Simulation summary

| Formula | Functional | Remark | Result |
|---|---|---|---|
| crystalline Be/a-HfSiO₄ gate stack, with 4.5 interfacial O atoms per nm² | r2SCAN | a learned potential made the glass; this method failed its lab check | WF_eff 3.930 eV |
| crystalline W₃HfC₄/a-HfSiO₄ gate stack, with 2 interfacial O atoms per nm² | r2SCAN | a learned potential made the glass; this method failed its lab check | WF_eff 5.185 eV |
| crystalline Mo₃TaN₄/a-HfSiO₄ gate stack | r2SCAN | a learned potential made the glass; this method failed its lab check | WF_eff 3.891 eV |
| ScY/a-ZrO₂ gate stack | r2SCAN | a learned potential made the glass; this method failed a lab check: effective work function on HfO₂ | WF_eff 3.65 eV |
| Ru3Mo on amorphous Al2O3 | r2SCAN | a learned potential made the glass; this method failed a lab check: effective work function on HfO₂ | WF_eff 4.45 eV |
| Ir3Mo on amorphous HfO2 | r2SCAN | a learned potential made the glass; this method failed a lab check: effective work function on HfO₂ | WF_eff 4.59 eV |
| crystalline NbZr/a-HfO₂ gate stack, with 4.5 interfacial O atoms per nm² | r2SCAN | a learned potential made the glass; this method failed its lab check | WF_eff 3.655 eV |
| HfIr/a-ZrO₂ gate stack | r2SCAN | a learned potential made the glass; this method failed a lab check: effective work function on HfO₂ | WF_eff 3.827 eV |
| crystalline Ti₃WN₄/a-HfO₂ gate stack | r2SCAN | a learned potential made the glass; this method failed its lab check | WF_eff 3.752 eV |
| crystalline Ti₃TaN₄/a-HfSiO₄ gate stack, with 2 interfacial O atoms per nm² | r2SCAN | a learned potential made the glass; this method failed its lab check | WF_eff 4.902 eV |
| Pt₃Si/a-Al₂O₃ gate stack | r2SCAN | a learned potential made the glass; this method failed a lab check: effective work function on HfO₂ | WF_eff 5.05 eV |
| TlV/a-HfO₂ gate stack | r2SCAN | a learned potential made the glass; this method failed a lab check: effective work function on HfO₂ | WF_eff 3.920 eV |
| crystalline W₃TaN₄/a-Al₂O₃ gate stack, with 7 interfacial O atoms per nm² | r2SCAN | a learned potential made the glass; this method failed its lab check | WF_eff 5.437 eV |
| LaPt/a-HfSiO₄ gate stack | r2SCAN | a learned potential made the glass; this method failed a lab check: effective work function on HfO₂ | WF_eff 3.87 eV |
| Pt₃Ru/a-Al₂O₃ gate stack | r2SCAN | a learned potential made the glass; this method failed a lab check: effective work function on HfO₂ | WF_eff 5.291 eV |
| Ta₃Pt/a-ZrO₂ gate stack | r2SCAN | a learned potential made the glass; this method failed a lab check: effective work function on HfO₂ | WF_eff 3.91 eV |
| crystalline Ta₃ScN₄/a-HfO₂ gate stack, with 7 interfacial O atoms per nm² | r2SCAN | a learned potential made the glass; this method failed its lab check | WF_eff 4.587 eV |
| largely disordered AlCd/a-ZrO₂ gate stack, with 7 interfacial O atoms per nm² | r2SCAN | a learned potential made the glass; this method failed its lab check | WF_eff 3.817 eV |
| crystalline Pt₃Ta/a-HfSiO₄ gate stack, with 4.5 interfacial O atoms per nm² | r2SCAN | a learned potential made the glass; this method failed its lab check | WF_eff 5.796 eV |
| Ti3Sn on amorphous SiO2 | r2SCAN | a learned potential made the glass | WF_eff 4.098 eV; vacuum work function of the separated metal slab 4.007 eV; unrelaxed work of separation 0.911 J/m^2 |
| crystalline Al on amorphous ZrO2 | r2SCAN | a learned potential made the glass; this method failed its lab check | WF_eff 3.647 eV |